V(SeO3)2 (space group P21/c, no. 14) (evaluated at temperature T = 600 K) was studied in r2SCAN+U, where its lattice thermal conductivity equals 2.2 W/(m K), its isotopically pure lattice thermal conductivity equals 2.2 W/(m K), its lattice thermal conductivity in 100 nm grains equals 1.9 W/(m K), its lattice thermal diffusivity equals 0.87 mm²/s, its isochoric heat capacity equals 2.52 MJ/(m³ K) and its heat capacity weighted anharmonic linewidth percent of frequency equals 5.3.
Ag2TiTeO6 (space group R3, no. 146) (evaluated at temperature T = 300 K) was studied in DFT-r2SCAN, where its lattice thermal conductivity (a) equals 1.9 W/(m K), its lattice thermal conductivity (b) equals 1.9 W/(m K) and its lattice thermal conductivity (c) equals 0.83 W/(m K).
Within DFT-r2SCAN, Hf2ZrNi4Bi4 (space group I-42m, no. 121) (evaluated at temperature T = 600 K) is found to have a lattice thermal conductivity of 3.5 W/(m K), an isotopically pure lattice thermal conductivity of 3.5 W/(m K), a lattice thermal conductivity in 100 nm grains of 2.3 W/(m K), a lattice thermal diffusivity of 1.8 mm²/s, an isochoric heat capacity of 1.93 MJ/(m³ K) and a heat capacity weighted anharmonic linewidth percent of frequency of 1.5.
Within DFT-r2SCAN, NaInW2O8 (space group P2/c, no. 13) (evaluated at temperature T = 300 K) is found to have a lattice thermal conductivity (a) of 1.8 W/(m K), a lattice thermal conductivity (b) of 2.7 W/(m K) and a lattice thermal conductivity (c) of 5.5 W/(m K).
Within DFT-r2SCAN, Sr2Pd3O8 (space group C2/m) (at 600 K) is found to have a lattice thermal conductivity of 5.9 W/(m K), an isotopically pure lattice thermal conductivity of 5.9 W/(m K), a lattice thermal conductivity in 100 nm grains of 4.1 W/(m K), a lattice thermal diffusivity of 2.1 mm²/s, an isochoric heat capacity of 2.79 MJ/(m³ K) and a heat capacity weighted anharmonic linewidth percent of frequency of 1.7.
BiInO3 (space group Pnma, no. 62) (evaluated at temperature T = 300 K) was studied in DFT-r2SCAN, where its lattice thermal conductivity equals 2.7 W/(m K), its isotopically pure lattice thermal conductivity equals 2.7 W/(m K), its lattice thermal conductivity in 100 nm grains equals 2.1 W/(m K), its lattice thermal diffusivity equals 1.0 mm²/s, its isochoric heat capacity equals 2.55 MJ/(m³ K) and its heat capacity weighted anharmonic linewidth percent of frequency equals 4.3.
Within r2SCAN+rVV10, RbFe2Se3 (space group Cmcm, no. 63) (evaluated at temperature T = 300 K) is found to have a lattice thermal conductivity (a) of 0.61 W/(m K), a lattice thermal conductivity (b) of 0.44 W/(m K) and a lattice thermal conductivity (c) of 2.4 W/(m K).
BaSr2As4 (space group Fdd2) (at 300 K) was studied in r2SCAN+rVV10, where its lattice thermal conductivity equals 1.4 W/(m K), its isotopically pure lattice thermal conductivity equals 1.4 W/(m K), its lattice thermal conductivity in 100 nm grains equals 0.99 W/(m K), its lattice thermal diffusivity equals 1.0 mm²/s, its isochoric heat capacity equals 1.35 MJ/(m³ K) and its heat capacity weighted anharmonic linewidth percent of frequency equals 1.8.